First-principles data

- La2Fe3Ge5 (space group C2/m): r²SCAN orbital-resolved DOS at EF for La 5d (eV⁻¹ per La atom) 0.38, orbital-resolved DOS at EF for La 4f (eV⁻¹ per La atom) 0.085, orbital-resolved DOS at EF for Fe 3d (eV⁻¹ per Fe atom) 0.81, orbital-resolved DOS at EF for Ge 4s (eV⁻¹ per Ge atom) 0.039, orbital-resolved DOS at EF for Ge 4p (eV⁻¹ per Ge atom) 0.18